Computed values

| Crystal | Space group | Case | Method | Remark | Defect formation energy [eV] |
|---|---|---|---|---|---|
| TaW3 | Immm | neutral Ta vacancy, Ta-rich | r²SCAN | ends as W on Ta's site beside a vacancy of W | 4.42 |
| Sc5ZrP6 | C2/m | neutral P vacancy (site 2 of 2), 36-atom cell, from the pure elements | GGA-PBEsol | - | 3.16 |
| Mg3NiO4 | Pm-3m | neutral O vacancy, site 3d at 0.5 0 0, O-rich | r2SCAN+U | - | 6.05 |
| La5Sb3Br | P63/mcm | neutral hydrogen interstitial, 36-atom supercell, elemental reference states | r2SCAN+SOC | doubtful: it includes the strain energy of another functional's geometry | -0.19 |